Computed values

- BaBi$_2$O$_6$ (P$\bar{3}$1m, no. 162): optB86b-vdW total spin moment per formula unit 0.00 μB
- CaLaI$_5$ (P2/m, no. 10): r2SCAN+rVV10 net magnetic moment 0.00 μB per formula unit
- MnFe$_3$ (P4/mmm, no. 123): r2SCAN meta-GGA (remark: other calculations of this phase find no net moment) net moment per formula unit 7.63 μB
- LaNiPt$_4$ (P$\bar{6}$m2, no. 187): r2SCAN meta-GGA net magnetic moment per f.u. 0.00 μB
- Nb$_6$Co$_7$ μ phase: GGA-PBE total spin moment 0.00 μB per formula unit
- OsGe$_2$ (C2/m, no. 12): r2SCAN meta-GGA magnetic moment 0.00 μB per formula unit
- CaAs (P6$_3$/mmc, no. 194): r2SCAN+rVV10 total magnetic moment per formula unit 0.00 μB
- FePtPdNi$_5$ (P4/mmm, no. 123): HSE06 hybrid DFT (remark: another spin order may be lower) net moment 8.54 μB/formula unit